At the SOGGA11 level, Ta3PdPt2 (P4/mmm, no. 123) shows a unit-cell volume of 98.34 Å³ and a number of atoms in the cell of 6.

At the r2SCAN level, Mo3Rh2Pt (P3m1, no. 156) shows a volume of the unit cell (6 atoms) of 89.69 Å³ and a volume per atom of 14.95 Å³.

At the PET-OMat-S (machine-learned potential) level, Y3Sc2InN6 (P3m1, no. 156) shows a cell volume (12 atoms) of 160.2 Å³.

At the SCAN+rVV10 level, Cs2Na2CdP2 (R-3m, no. 166) shows a unit cell volume (hexagonal axes, 21 atoms) of 739.0 Å³ and a volume per atom of 35.19 Å³.

At the r²SCAN+rVV10 level, Ba2PdTiO6 (Fm-3m) shows a unit cell volume of 507.6 Å³ and a number of formula units Z of 4.

According to r²SCAN+U, Ba2VSi2O7Br (P4bm) has a conventional cell volume (Z = 2) of 402.7 Å³ and a volume per atom of 15.49 Å³.

According to r2SCAN, NaRuWO6 (F-43m, no. 216) has a cell volume V (36 atoms) of 440.3 Å³.

At the r²SCAN+U level, Ra2MnNpO6 (Fm-3m, no. 225) shows a unit cell volume (Z = 4) of 620.8 Å³.